| compound | space group | theory | K_0 [GPa] |
|---|---|---|---|
| CsFe2Te2 | Cmmm | r2SCAN | 30 |
| HgBiSb | P21/m | r2SCAN+rVV10 | 17 |
| La4AuPS2 | P2/m | r2SCAN+rVV10 | 77 |
| NaCaP | P4/nmm | PET-MAD-S 1.6 (machine-learned potential) | 42 |